First-principles data

Formula	Symmetry	Functional	E_hull [meV/atom]	Cohesive energy [eV/atom]	N(EF) [per eV per atom]	Bare electronic specific heat coefficient γ [mJ/(mol K²)]	ρ_calc [g/cm3]
MgAgGa14	P4/mmm	r2SCAN	125	2.68	0.34	13.0	6.48